First-principles data

r²SCAN+rVV10 run on BaH2O4Sn2 (space group No. 11) finished: Ba-projected ⟨ω_ph⟩ = 96 1/cm, Sn-projected ⟨ω_ph⟩ = 140 1/cm, O-projected ⟨ω_ph⟩ = 375 1/cm, H-projected ⟨ω_ph⟩ = 1623 1/cm
DFT-r2SCAN run on monoclinic Y2O3 (space group C2/m) finished: Y-projected ⟨ω_ph⟩ = 193 1/cm, O-projected ⟨ω_ph⟩ = 395 1/cm
DFT-r2SCAN run on Al2BLaRu2 (space group No. 123) finished: La-projected ⟨ω_ph⟩ = 106 1/cm, Ru-projected ⟨ω_ph⟩ = 186 1/cm, Al-projected ⟨ω_ph⟩ = 284 1/cm, B-projected ⟨ω_ph⟩ = 530 1/cm
r²SCAN+U run on Mg2Co3O8 (space group P-1) finished: Mg-projected ⟨ω_ph⟩ = 290 1/cm, Co-projected ⟨ω_ph⟩ = 364 1/cm, O-projected ⟨ω_ph⟩ = 498 1/cm
r²SCAN+U run on MnTiGeO6 (space group P42nm) finished: Mn-projected ⟨ω_ph⟩ = 337 1/cm, Ti-projected ⟨ω_ph⟩ = 300 1/cm, Ge-projected ⟨ω_ph⟩ = 264 1/cm, O-projected ⟨ω_ph⟩ = 487 1/cm
r²SCAN+rVV10 run on AsI3 (space group No. 148) finished: As-projected ⟨ω_ph⟩ = 131 1/cm, I-projected ⟨ω_ph⟩ = 75 1/cm
r²SCAN+U run on Hf2MoO6 (space group No. 2) finished: Hf-projected ⟨ω_ph⟩ = 165 1/cm, Mo-projected ⟨ω_ph⟩ = 242 1/cm, O-projected ⟨ω_ph⟩ = 467 1/cm
DFT-r2SCAN run on GaNOZn (space group No. 29) finished: Zn-projected ⟨ω_ph⟩ = 185 1/cm, Ga-projected ⟨ω_ph⟩ = 243 1/cm, O-projected ⟨ω_ph⟩ = 447 1/cm, N-projected ⟨ω_ph⟩ = 601 1/cm
DFT-r2SCAN run on Ag2F5 (space group C2/m) finished: Ag-projected ⟨ω_ph⟩ = 172 1/cm, F-projected ⟨ω_ph⟩ = 270 1/cm
r²SCAN+rVV10 run on C5H6O6U (space group No. 14) finished: U-projected ⟨ω_ph⟩ = 137 1/cm, H-projected ⟨ω_ph⟩ = 1684 1/cm, C-projected ⟨ω_ph⟩ = 881 1/cm, O-projected ⟨ω_ph⟩ = 465 1/cm
r²SCAN+U run on CrO4RhZn (space group No. 74) finished: Zn-projected ⟨ω_ph⟩ = 186 1/cm, Cr-projected ⟨ω_ph⟩ = 316 1/cm, Rh-projected ⟨ω_ph⟩ = 262 1/cm, O-projected ⟨ω_ph⟩ = 498 1/cm
DFT-r2SCAN run on double perovskite Ba2IrO6Y finished: Ba-projected ⟨ω_ph⟩ = 93 1/cm, Y-projected ⟨ω_ph⟩ = 204 1/cm, Ir-projected ⟨ω_ph⟩ = 204 1/cm, O-projected ⟨ω_ph⟩ = 374 1/cm
DFT-r2SCAN run on CrCuMnS4 (space group No. 74) finished: Cu-projected ⟨ω_ph⟩ = 141 1/cm, Mn-projected ⟨ω_ph⟩ = 221 1/cm, Cr-projected ⟨ω_ph⟩ = 237 1/cm, S-projected ⟨ω_ph⟩ = 271 1/cm
DFT-r2SCAN run on Sr2CaMoO6 (space group P21/c) finished: Sr-projected ⟨ω_ph⟩ = 126 1/cm, Ca-projected ⟨ω_ph⟩ = 259 1/cm, Mo-projected ⟨ω_ph⟩ = 261 1/cm, O-projected ⟨ω_ph⟩ = 393 1/cm
DFT-r2SCAN run on Cu2FeGeSe4 (space group I-42m) finished: Cu-projected ⟨ω_ph⟩ = 125 1/cm, Fe-projected ⟨ω_ph⟩ = 172 1/cm, Ge-projected ⟨ω_ph⟩ = 187 1/cm, Se-projected ⟨ω_ph⟩ = 157 1/cm
DFT-r2SCAN run on Cs2SrV4O12 (space group P4/mmm) finished: Cs-projected ⟨ω_ph⟩ = 63 1/cm, Sr-projected ⟨ω_ph⟩ = 123 1/cm, V-projected ⟨ω_ph⟩ = 415 1/cm, O-projected ⟨ω_ph⟩ = 409 1/cm
r²SCAN+U run on Mg2Mn2O9Ta2 (space group No. 165) finished: Mg-projected ⟨ω_ph⟩ = 314 1/cm, Mn-projected ⟨ω_ph⟩ = 189 1/cm, Ta-projected ⟨ω_ph⟩ = 181 1/cm, O-projected ⟨ω_ph⟩ = 448 1/cm
DFT-r2SCAN run on P2PrRu2 (space group No. 139) finished: Pr-projected ⟨ω_ph⟩ = 95 1/cm, Ru-projected ⟨ω_ph⟩ = 189 1/cm, P-projected ⟨ω_ph⟩ = 313 1/cm
DFT-r2SCAN run on BaTm2O4 (space group Pnma) finished: Ba-projected ⟨ω_ph⟩ = 118 1/cm, Tm-projected ⟨ω_ph⟩ = 140 1/cm, O-projected ⟨ω_ph⟩ = 377 1/cm
DFT-r2SCAN run on Ba3O5Si (space group No. 140) finished: Ba-projected ⟨ω_ph⟩ = 100 1/cm, Si-projected ⟨ω_ph⟩ = 580 1/cm, O-projected ⟨ω_ph⟩ = 377 1/cm
DFT-r2SCAN run on CoP3 (space group No. 204) finished: Co-projected ⟨ω_ph⟩ = 298 1/cm, P-projected ⟨ω_ph⟩ = 348 1/cm